Computed values

HSE06 + spin-orbit coupling run on VOF3 (P21/c), holes (remark: The holes are so heavy that they may hop rather than move in bands, which the calculation assumes) finished: absolute Seebeck coefficient S(T = 900 K) at doping level N = 1e+18 cm⁻³ = 901 μV K⁻¹, absolute Seebeck coefficient S(T = 900 K) at doping level N = 1e+19 cm⁻³ = 703 μV K⁻¹, absolute Seebeck coefficient S(T = 900 K) at doping level N = 1e+20 cm⁻³ = 504 μV K⁻¹, absolute Seebeck coefficient S(T = 900 K) at doping level N = 1e+21 cm⁻³ = 306 μV K⁻¹
r²SCAN run on PbTiO3 (R3m), in the unit cell of PbHfO3 finished: strong-absorption onset (α = 10 μm⁻¹) = 3.479 eV, optical reflectivity at a wavelength of 589 nm = 20.42 %, n at 589 nm = 2.649, extinction coefficient at 589 nm = 0.000, n at 193 nm = 2.833, extinction coefficient at 193 nm = 1.637; vs experiment: unstrained PbTiO3 (tetragonal, P4mm): refractive index = 2.75 (at 589 nm)
r²SCAN run on GeS2 (I-42d) (remark: signs depend on the cell's orientation) finished: electro-optic coefficient r41 = -4.13 pm/V, electro-optic coefficient r63 = -3.89 pm/V
r2SCAN with HSE06 band edges run on HfNi2Si2 on GaN(000-1) (remark: this method failed its lab check) finished: Φ_Bn = 0.16 eV, Φ_Bp = 2.99 eV